Computed values

Formula & Space group & Method & Result \\
\hline
LiFeIr2 & Fm-3m & DFT-r2SCAN & volume of the unit cell 201.4 Å³; number of formula units Z 4 \\
BiPS4 & Ibca & DFT-PBEsol & volume of the unit cell 2227 Å³; number of atoms in the cell 96; volume per atom 23.20 Å³ \\
Mo1 N1 Sc1 Sn1 & P$\bar{6}$m2, No. 187 & rSCAN & volume of the unit cell (8 atoms) 124.1 Å³ \\
NbVP2S6 & C2 & DFT-r2SCAN & volume of the unit cell (20 atoms) 412.6 Å³ \\
W & Im$\bar{3}$m, No. 229 & EAM (force field) & volume of the unit cell (2 atoms) 30.96 Å³ \\
Ca1 Cl3 In1 & Cmcm, No. 63 & SevenNet-l3i5 (machine-learned potential) & volume of the unit cell 591.4 Å³; number of atoms in the cell 20 \\
Ca3 Pd2 Pt7 & R$\bar{3}$m, No. 166 & DFT-r2SCAN & volume of the unit cell (hexagonal axes) 659.2 Å³; number of atoms in the cell 36; volume per atom 18.31 Å³ \\
Bi1 La1 Na2 Te4 & C2/m, No. 12 & r²SCAN+rVV10 & volume of the unit cell 532.0 Å³; number of formula units Z 2; volume per atom 33.25 Å³ \\
Cr1 O2 & I4/m, No. 87 & DFT-PBE & volume of the unit cell (24 atoms) 283.2 Å³ \\
Br6 Rb1 V1 & C2/m, No. 12 & DFT-r2SCAN & volume of the unit cell (Z = 2) 550.6 Å³; volume per atom 34.41 Å³ \\
C1 Hf3 N2 & C2/m, No. 12 & DFT (LDA) & volume of the unit cell 137.6 Å³; number of formula units Z 2 \\
O6 Pb3 Se1 & Cmcm, No. 63 & r²SCAN+rVV10 & volume of the unit cell 746.3 Å³; number of formula units Z 4 \\
LiZnCl3 & Cmc21 & DFT-r2SCAN & volume of the unit cell 449.4 Å³; number of formula units Z 4; volume per atom 22.47 Å³ \\
Mo1 Ti5 & P4/mmm, No. 123 & BLYP & volume of the unit cell 104.7 Å³; number of atoms in the cell 6 \\
Cu2 Hg1 S1 Se1 Si1 Te2 & Cm, No. 8 & r²SCAN+D4 & volume of the unit cell (16 atoms) 385.6 Å³ \\
Br4 Cl4 Cs1 Fr3 & Amm2, No. 38 & DFT-HSE06 & volume of the unit cell (Z = 2) 1097 Å³ \\
Ca1 Ge2 La1 Pd1 & C2/m, No. 12 & DFT-r2SCAN & volume of the unit cell (Z = 4) 473.8 Å³ \\
Ba8Ag2AsP & C2/m & PET-MAD-S 1.6 (machine-learned potential) & volume of the unit cell 1212 Å³; number of formula units Z 2 \\
Ba2 O6 Sb1 Tl1 & I4/m, No. 87 & r²SCAN0+SOC & volume of the unit cell (20 atoms) 290.3 Å³; volume per atom 14.52 Å³ \\
F1 Na4 O4 V1 & P2$_{1}$, No. 4 & DFT-r2SCAN & volume of the unit cell (20 atoms) 297.2 Å³ \\
ordered Mg$_{0.8}$Zn$_{0.2}$Se & R3m, No. 160 & DFT-r2SCAN & volume of the unit cell (hexagonal axes) 766.6 Å³; number of atoms in the cell 30; volume per atom 25.55 Å³ \\
cubic GeS & Fm$\bar{3}$m, No. 225 & DFT-r2SCAN & volume of the unit cell (Z = 4) 156.4 Å³ \\
RbNaCdS2 & I-4m2 & TPSS & volume of the unit cell (10 atoms) 277.0 Å³ \\
Ti2Ge & I4/mcm & r²SCAN+rVV10 & volume of the unit cell 192.2 Å³; number of atoms in the cell 12 \\